Within r2SCAN+rVV10, spinel CdIn2Se4 in Fd-3m is found to have an n-type DOS effective mass of 0.075 m0, an effective density of states for electrons at room temperature of 5.2e+17 cm⁻³, a CB1–CB2 separation of 0.77 eV, a hole effective mass of 1.1 m0, an effective hole mass for density of states calculations of 6.9 m0 and a valence-band effective DOS at room temperature of 4.5e+20 cm⁻³.
Within r2SCAN+rVV10, AlPSe2S2 in P1 is found to have an n-type DOS effective mass of 0.73 m0, an effective density of states for electrons at room temperature of 1.6e+19 cm⁻³, a CB1–CB2 separation of 1.35 eV, a hole effective mass of 1.1 m0, an effective hole mass for density of states calculations of 1.5 m0 and a valence-band effective DOS at room temperature of 4.6e+19 cm⁻³.
Within r2SCAN+rVV10, PuCe3K4Se8 in R-3m, #166 is found to have an n-type DOS effective mass of 14 m0, an effective density of states for electrons at room temperature of 1.4e+21 cm⁻³, a gap to the next-higher conduction band in the same spin channel of 0.05 eV, an effective hole mass for density of states calculations of 20 m0, a valence-band effective DOS at room temperature of 2.3e+21 cm⁻³ and a splitting between the top valence band and the next same-spin band of 0.02 eV.
Within r2SCAN+rVV10, UTl2Br6 in P-1, #2 is found to have an n-type DOS effective mass of 5.7 m0, an effective density of states for electrons at room temperature of 3.5e+20 cm⁻³, a gap to the next-higher conduction band in the same spin channel of 0.00 eV, a spin splitting between the conduction band edges of 0.87 eV, a hole effective mass of 9.0 m0 and an effective hole mass for density of states calculations of 4.1 m0.
Within r2SCAN+rVV10, ThGaNaCl6 in P42nm, #102 is found to have an n-type DOS effective mass of 27 m0, an effective density of states for electrons at room temperature of 3.5e+21 cm⁻³, a CB1–CB2 separation of 0.00 eV, a hole effective mass of 2.9 m0, an effective hole mass for density of states calculations of 9.0 m0 and a valence-band effective DOS at room temperature of 6.7e+20 cm⁻³.
YErNa2Te4 in P2/m, #10 was studied in r2SCAN+rVV10, where its n-type DOS effective mass equals 1.1 m0, its effective density of states for electrons at room temperature equals 2.9e+19 cm⁻³, its CB1–CB2 separation equals 0.01 eV, its hole effective mass equals 0.53 m0, its effective hole mass for density of states calculations equals 1.0 m0 and its valence-band effective DOS at room temperature equals 2.7e+19 cm⁻³.
TaF5 in Cc, #9 was studied in r2SCAN+rVV10, where its n-type DOS effective mass equals 19 m0, its effective density of states for electrons at room temperature equals 2.1e+21 cm⁻³, its CB1–CB2 separation equals 0.05 eV, its hole effective mass equals 21 m0, its effective hole mass for density of states calculations equals 27 m0 and its valence-band effective DOS at room temperature equals 3.4e+21 cm⁻³.
Within r2SCAN+rVV10, AgRb3Cs4Cl8 in C2/m, #12 is found to have an n-type DOS effective mass of 0.46 m0, an effective density of states for electrons at room temperature of 7.8e+18 cm⁻³, a CB1–CB2 separation of 1.01 eV, a hole effective mass of 8.0 m0, an effective hole mass for density of states calculations of 9.5 m0 and a valence-band effective DOS at room temperature of 7.3e+20 cm⁻³.
MgCuF6 in R-3, #148 was studied in r²SCAN, where its n-type DOS effective mass equals 26 m0, its effective density of states for electrons at room temperature equals 3.4e+21 cm⁻³, its gap to the next-higher conduction band in the same spin channel equals 0.61 eV, its effective hole mass for density of states calculations equals 30 m0, its valence-band effective DOS at room temperature equals 4.1e+21 cm⁻³ and its splitting between the top valence band and the next same-spin band equals 0.09 eV.
Within r2SCAN+rVV10, C11H12N4O7S in P1, #1 is found to have an n-type DOS effective mass of 7.4 m0, an effective density of states for electrons at room temperature of 5.1e+20 cm⁻³, a CB1–CB2 separation of 0.13 eV, an effective hole mass for density of states calculations of 14 m0, a valence-band effective DOS at room temperature of 1.3e+21 cm⁻³ and an energy separation between the two highest valence bands of 0.23 eV.
tetragonal AgTmTe2 was studied in r2SCAN+rVV10, where its n-type DOS effective mass equals 0.84 m0, its effective density of states for electrons at room temperature equals 1.9e+19 cm⁻³, its CB1–CB2 separation equals 0.02 eV, its hole effective mass equals 0.42 m0, its effective hole mass for density of states calculations equals 0.41 m0 and its valence-band effective DOS at room temperature equals 6.6e+18 cm⁻³.
MnZnRbCl5 in C2/c, #15 was studied in r2SCAN+U+rVV10, where its n-type DOS effective mass equals 0.51 m0, its effective density of states for electrons at room temperature equals 9.2e+18 cm⁻³, its gap to the next-higher conduction band in the same spin channel equals 0.38 eV, its hole effective mass equals 6.4 m0, its effective hole mass for density of states calculations equals 7.3 m0 and its valence-band effective DOS at room temperature equals 4.9e+20 cm⁻³.
Within r²SCAN, CaC2 in R-3m, #166 is found to have an n-type DOS effective mass of 1.7 m0, an effective density of states for electrons at room temperature of 5.7e+19 cm⁻³, a CB1–CB2 separation of 1.33 eV, a hole effective mass of 1.0 m0, an effective hole mass for density of states calculations of 1.2 m0 and a valence-band effective DOS at room temperature of 3.1e+19 cm⁻³.
PaMnSbO6 in P-31c, #163 was studied in r2SCAN+U, where its n-type DOS effective mass equals 20 m0, its effective density of states for electrons at room temperature equals 2.2e+21 cm⁻³, its gap to the next-higher conduction band in the same spin channel equals 0.00 eV, its hole effective mass equals 4.6 m0, its effective hole mass for density of states calculations equals 11 m0 and its valence-band effective DOS at room temperature equals 8.9e+20 cm⁻³.
NdCuOTe in P4/nmm was studied in r²SCAN, where its n-type DOS effective mass equals 3.7 m0, its effective density of states for electrons at room temperature equals 1.8e+20 cm⁻³, its CB1–CB2 separation equals 0.00 eV, its hole effective mass equals 0.60 m0, its effective hole mass for density of states calculations equals 2.2 m0 and its valence-band effective DOS at room temperature equals 8e+19 cm⁻³.
BiCeNSe2 in P4/nmm, #129 was studied in r2SCAN+rVV10, where its n-type DOS effective mass equals 0.79 m0, its effective density of states for electrons at room temperature equals 1.7e+19 cm⁻³, its CB1–CB2 separation equals 0.05 eV, its hole effective mass equals 1.3 m0, its effective hole mass for density of states calculations equals 2.7 m0 and its valence-band effective DOS at room temperature equals 1.1e+20 cm⁻³.
Within r²SCAN, MoAlLaO6 in P312, #149 is found to have an n-type DOS effective mass of 1.4 m0, an effective density of states for electrons at room temperature of 4.1e+19 cm⁻³, a CB1–CB2 separation of 0.53 eV, a hole effective mass of 3.4 m0, an effective hole mass for density of states calculations of 3.8 m0 and a valence-band effective DOS at room temperature of 1.8e+20 cm⁻³.
Within r2SCAN+rVV10, C8H14Cl2N2O2Pd in P-1 is found to have an n-type DOS effective mass of 10 m0, an effective density of states for electrons at room temperature of 8.5e+20 cm⁻³, a CB1–CB2 separation of 0.00 eV, a hole effective mass of 37 m0, an effective hole mass for density of states calculations of 15 m0 and a valence-band effective DOS at room temperature of 1.4e+21 cm⁻³.
α-BaZr(PO4)2 in C2/m was studied in r²SCAN, where its n-type DOS effective mass equals 4.3 m0, its effective density of states for electrons at room temperature equals 2.3e+20 cm⁻³, its CB1–CB2 separation equals 0.23 eV, its hole effective mass equals 3.3 m0, its effective hole mass for density of states calculations equals 7.2 m0 and its valence-band effective DOS at room temperature equals 4.8e+20 cm⁻³.
Cs2N2Te in R-3m was studied in r2SCAN+rVV10, where its n-type DOS effective mass equals 2.6 m0, its effective density of states for electrons at room temperature equals 1e+20 cm⁻³, its CB1–CB2 separation equals 0.00 eV, its hole effective mass equals 2.0 m0, its effective hole mass for density of states calculations equals 5.3 m0 and its valence-band effective DOS at room temperature equals 3.1e+20 cm⁻³.
Sr2CeThAs4 in P2/m was studied in r2SCAN+rVV10, where its n-type DOS effective mass equals 14 m0, its effective density of states for electrons at room temperature equals 1.3e+21 cm⁻³, its CB1–CB2 separation equals 0.05 eV, its hole effective mass equals 0.86 m0, its effective hole mass for density of states calculations equals 1.3 m0 and its valence-band effective DOS at room temperature equals 3.7e+19 cm⁻³.
ULaBa2O6 in I4/m, #87 was studied in r2SCAN+U, where its n-type DOS effective mass equals 5.4 m0, its effective density of states for electrons at room temperature equals 3.1e+20 cm⁻³, its gap to the next-higher conduction band in the same spin channel equals 0.06 eV, its effective hole mass for density of states calculations equals 34 m0, its valence-band effective DOS at room temperature equals 4.9e+21 cm⁻³ and its splitting between the top valence band and the next same-spin band equals 1.25 eV.
Within r2SCAN+rVV10, C10H8Cl4O6Pb in C2/c, #15 is found to have an n-type DOS effective mass of 4.1 m0, an effective density of states for electrons at room temperature of 2.1e+20 cm⁻³, a CB1–CB2 separation of 0.00 eV, a hole effective mass of 5.8 m0, an effective hole mass for density of states calculations of 8.2 m0 and a valence-band effective DOS at room temperature of 5.9e+20 cm⁻³.
Ca3As2O8 in R-3m, #166 was studied in r²SCAN, where its n-type DOS effective mass equals 0.45 m0, its effective density of states for electrons at room temperature equals 7.6e+18 cm⁻³, its CB1–CB2 separation equals 0.95 eV, its hole effective mass equals 3.2 m0, its effective hole mass for density of states calculations equals 6.0 m0 and its valence-band effective DOS at room temperature equals 3.7e+20 cm⁻³.